{"compound": "scandium disilicide", "space_group": "Cmcm", "method": "r2SCAN", "magnetic moment [μB/formula unit]": 0.00}
{"compound": "iron diboride", "space_group": "R3̄m", "method": "r2SCAN", "magnetic moment [μB/formula unit]": 0.00}
{"compound": "TlYO2Cl2", "space_group": "Pmmn", "method": "r2SCAN", "magnetic moment [μB/formula unit]": 0.00}
{"compound": "AgMgGaSe₃", "space_group": "C222₁", "method": "r2SCAN", "magnetic moment [μB/formula unit]": 0.00}
{"compound": "VNiB", "space_group": "Pnma", "method": "r2SCAN", "magnetic moment [μB/formula unit]": 0.00}
{"compound": "MgInZrN3", "space_group": "P63mc", "method": "r2SCAN", "magnetic moment [μB/formula unit]": 0.00}
{"compound": "Yb₂SnNbO₆", "space_group": "C2/m", "method": "r2SCAN", "magnetic moment [μB/formula unit]": 1.0}
{"compound": "Mg2Ga2PN5", "space_group": "Pca21", "method": "r²SCAN+rVV10", "magnetic moment [μB/formula unit]": 0.00}
{"compound": "RbCrTeS", "space_group": "Cm", "method": "PBEsol+SOC", "remark": "another spin order may be lower", "magnetic moment [μB/formula unit]": 3.00}
{"compound": "W18O49", "space_group": "P2/m", "method": "PBE+U", "magnetic moment [μB/formula unit]": 8.00}
{"compound": "YAlAs₂", "space_group": "Amm2", "method": "r²SCAN+rVV10", "magnetic moment [μB/formula unit]": 0.00}
{"compound": "TiGe₂O₆", "space_group": "C2/c", "method": "r2SCAN", "magnetic moment [μB/formula unit]": 0.00}
{"compound": "CoCu₂Al", "space_group": "C2/m", "method": "HSE06", "remark": "another spin order may be lower", "magnetic moment [μB/formula unit]": 1.76}
{"compound": "HfSiF₈", "space_group": "P4₂/m", "method": "r²SCAN+rVV10", "magnetic moment [μB/formula unit]": 0.00}
{"compound": "Hf₂O(AsO₄)₂", "space_group": "Cmce", "method": "r2SCAN", "magnetic moment [μB/formula unit]": 0.00}
{"compound": "MnCo₃B₄", "space_group": "Pm", "method": "r2SCAN", "magnetic moment [μB/formula unit]": 2.26}
{"compound": "HfTi3C2", "space_group": "P-3m1", "method": "r2SCAN", "magnetic moment [μB/formula unit]": 0.00}
{"compound": "Si₂BP", "space_group": "I4̄2d", "method": "r2SCAN", "magnetic moment [μB/formula unit]": 0.00}
{"compound": "NbGaGe", "space_group": "Fdd2", "method": "r²SCAN+rVV10", "magnetic moment [μB/formula unit]": 0.00}
{"compound": "Ti₆O₁₁", "space_group": "C2/m", "method": "r2SCAN", "remark": "the magnetic order is undecided", "magnetic moment [μB/formula unit]": 2.00}
{"compound": "Au₃GaSb₂", "space_group": "P6̄2m", "method": "r²SCAN+rVV10", "magnetic moment [μB/formula unit]": 0.00}
{"compound": "Ba₉Pd", "space_group": "P2₁/m", "method": "r2SCAN", "magnetic moment [μB/formula unit]": 0.03}
{"compound": "RbNa₂NiO₂", "space_group": "I4/mmm", "method": "r2SCAN", "magnetic moment [μB/formula unit]": 0.00}
{"compound": "Cs₂CeAsS₃Cl₂", "space_group": "Pnma", "method": "r²SCAN+rVV10", "magnetic moment [μB/formula unit]": 1.00}